Calculated properties

crystal	symmetry	system	functional	result
Er2O2Te	C2/c, #15	(20-1) face	r²SCAN	surface energy 0.9 J/m²
NaCl-type KH (100) grown on cubic MgSe (100)	-	-	r²SCAN+rVV10	work of separation 0.507 J/m²; shortest distance across 2.62 Å; interface dipole -3.13 eV